BaSi7N10 (space group No. 7) / r²SCAN (remark: signs depend on the cell's orientation) / e11 component of the piezoelectric stress tensor -0.11 C/m² / e12 component of the piezoelectric stress tensor 0.21 C/m² / e13 component of the piezoelectric stress tensor -0.04 C/m² / e15 component of the piezoelectric stress tensor -0.15 C/m² / e24 component of the piezoelectric stress tensor 0.07 C/m² / e26 component of the piezoelectric stress tensor -0.06 C/m²
La3As2P (space group No. 71) / r²SCAN+rVV10 / stiffness coefficient c44 33.8 GPa / stiffness coefficient c55 71.9 GPa / stiffness coefficient c66 33.9 GPa
Cr3Ta3C (space group No. 227) / r²SCAN / electric field gradient Vzz at Ta -17.5 ×10²¹ V/m² / asymmetry parameter of the electric field gradient at Ta 0.66 / absolute value of the nuclear quadrupole coupling constant of tantalum 1338 MHz / highest pure quadrupole resonance frequency of tantalum 274 MHz / electric field gradient Vzz at C -0.10 ×10²¹ V/m² / asymmetry parameter of the electric field gradient at C 0.00
Zr5Ge3B (space group No. 193) / r²SCAN / R at λ = 450 nm 49 % / R at λ = 550 nm 51 % / R at λ = 633 nm 47 % / R at λ = 650 nm 47 %